With r2SCAN+D4, we obtain for trigonal Ag3Te2 [P-3m1] a unit cell volume of 121.0 Å³ and a number of atoms in the cell of 5.
With DFT-r2SCAN, we obtain for orthorhombic CuNbS3 [Pnma] a unit cell volume (Z = 4) of 399.6 Å³ and a volume per atom of 19.98 Å³.
Calculations on PbHfF6 [P21/m] with DFT-r2SCAN yield a unit cell volume of 217.1 Å³ and a number of formula units Z of 2.
Calculations on tetragonal CaCu6Si2 [P4/mmm] with DFT-PBEsol yield a unit cell volume (9 atoms) of 124.3 Å³.
Calculations on RbKO [F-43m] with r2SCAN+rVV10 yield a unit cell volume of 276.7 Å³ and a number of formula units Z of 4.
With r2SCAN+U, we obtain for triclinic Mn2Cr5O12 [P-1] a unit cell volume of 370.9 Å³ and a number of atoms in the cell of 38.
Calculations on tetragonal In2GaAlSb4 [P-4m2] with DFT (LDA) yield a unit cell volume of 247.0 Å³ and a number of atoms in the cell of 8.
Calculations on monoclinic MgHg2TeSSe [P21] with PET-MAD-S 1.6 (machine-learned potential) yield a unit cell volume (Z = 2) of 350.4 Å³.